First-principles data

crystal & symmetry & functional & remark & ΔH$_{f}$ [eV atom⁻¹] \\
\hline
orthorhombic NbRuPdCu & Pmmm & PBEsol & - & -0.2 \\
tetragonal Ti$_{7}$Bi & I4/mmm & r²SCAN & - & -0.1 \\
Ba5Bi2Te2 & R3 & r2SCAN+rVV10 & - & -1.6 \\
tetragonal Sr$_{2}$MgZnN & P4/mmm & PET-MAD-S 1.6 (machine-learned potential) & - & -0.4 \\
LiAgSe & Fddd & r²SCAN & - & -0.8 \\
cubic CaScAu$_{2}$ & Fm$\bar{3}$m & PBEsol & - & -0.7 \\
tetragonal Mg$_{2}$YAu$_{2}$ & I4/mmm & PBEsol & - & -0.6 \\
hexagonal Mo$_{2}$Fe$_{3}$Si & P6$_{3}$/mmc & r²SCAN & - & -0.2 \\
RbMnPO4 & P21 & r2SCAN+U & - & -2.5 \\
monoclinic ZrTaC & C2/m & LDA & doubtful: it includes the strain energy of another functional's geometry & -0.6 \\
tetragonal LaRhAl$_{4}$Si$_{2}$ & P4/mmm & mBEEF & - & -0.7 \\
BaCo3Cu2 & P6/mmm & LDA & - & 0.3 \\
monoclinic Rb$_{2}$Li$_{2}$PaS$_{4}$ & C2/m & r2SCAN+rVV10 & - & -1.7 \\
monoclinic Pb$_{2}$Cu$_{3}$PdO$_{7}$ & P2/m & r²SCAN & - & -0.8 \\
rhombohedral RbTlV$_{2}$Cl$_{8}$ & R$\bar{3}$ & r2SCAN+U+rVV10 & - & -1.5 \\
hexagonal LaCuO$_{2}$ & P6$_{3}$/mmc & r²SCAN & - & -2.5 \\
monoclinic Bi$_{2}$NiSnO$_{6}$ & P2$_{1}$/c & r2SCAN+U & - & -1.5 \\
trigonal IrAlCoCu & P3m1 & revTPSS & doubtful: it includes the strain energy of another functional's geometry & -0.1 \\
orthorhombic VRu$_{3}$ & Pmm2 & r²SCAN & - & -0.1 \\
rhombohedral BaGeF$_{6}$ & R$\bar{3}$ & PBEsol & - & -3.1 \\
triclinic C$_{13}$H$_{11}$FO$_{4}$ & P$\bar{1}$ & r2SCAN+rVV10 & - & -0.3 \\
LaGa2Sn2 & Cmcm & r²SCAN & - & -0.4 \\
orthorhombic Hf$_{3}$ZnN & Cmcm & r²SCAN & - & -1.0 \\
rhombohedral ordered Cd$_{0.8}$Zn$_{0.2}$Se$_{0.2}$Te$_{0.8}$ & R3m & r²SCAN & - & -0.6 \\
tetragonal BaZn$_{2}$In$_{2}$ & P4/nmm & r²SCAN & - & -0.4 \\
monoclinic Hf$_{9}$Ta$_{7}$N$_{24}$ & P2 & r²SCAN & - & -1.6 \\
Rb4PtO2 & R-3m & r2SCAN+rVV10 & - & -0.9 \\
PtCuO4 & I41md & SCAN+rVV10 & doubtful: it includes the strain energy of another functional's geometry & -0.6 \\
tetragonal WTcIr$_{2}$ & P4/mmm & r²SCAN & - & -0.3 \\
TcO(SO4) & C2/c & r²SCAN & - & -1.4 \\
tetragonal ordered Cd$_{2}$Se$_{0.5}$S$_{0.5}$Po & I$\bar{4}$ & BLYP+SOC & doubtful: it includes the strain energy of another functional's geometry & -0.4 \\
orthorhombic Na$_{2}$PdF$_{3}$Br & Amm2 & AM05 & - & -1.9 \\